- orthorhombic HfZrMoTiO$_8$ [P222], uniaxially strained by +0.8% along [010]: hybrid DFT (HSE06) largest on-site spin moment 1.227 μ_B, E$_{strain}$ 0.616 meV/atom, uniaxial stress σ (positive in tension) 2.363 GPa
- monoclinic KCuPuSeS$_2$ [P2$_1$/m]: r2SCAN+rVV10 minimum copper–sulfur bond distance d$_{min}$ 2.32 angstrom, minimum copper–selenium bond distance d$_{min}$ 2.45 angstrom, minimum plutonium–sulfur bond distance d$_{min}$ 2.69 angstrom, minimum potassium–sulfur bond distance d$_{min}$ 3.21 angstrom
- orthorhombic SrCu$_2$ZnGa [Imm2]: DFT (r2SCAN) single-crystal elastic constant C44 34.6 GPa, single-crystal elastic constant C55 30.8 GPa, single-crystal elastic constant C66 12.0 GPa
- Fm-3m ScSe(100) on Imma Zn2SnO4(001) [spinel (100)]: r2SCAN+rVV10 with HSE06 band edges (remark: this method failed a lab check: a barrier's change between two metals on one substrate) E$_c$ − E$_F$ at the interface -0.197 eV, E$_F$ − E$_v$ at the interface 3.01 eV
- tetragonal Ta$_9$VO$_{25}$ [I-4]: DFT (r2SCAN) rms atomic displacement of tantalum per Cartesian direction at 0 K 0.027 angstrom, rms atomic displacement of vanadium per Cartesian direction at 0 K 0.037 angstrom, rms atomic displacement of oxygen per Cartesian direction at 0 K 0.059 angstrom
- Ti2W2AlC3 [P-6m2]: DFT (r2SCAN) atomic volume 12 Å3/atom
- rhombohedral Ni$_2$MnFe$_3$(PO$_4$)$_6$ [R3]: r2SCAN+U P 3p orbital occupancy per atom 1.0, occupied P 3p band center relative to the Fermi level -5.27 eV, O 2p orbital occupancy per atom 5.1, occupied O 2p band center relative to the Fermi level -3.10 eV
- InGaS2Se [Cmc21], sheet, 2 layers: DFT (LDA) cleaving energy 0.2 J/m²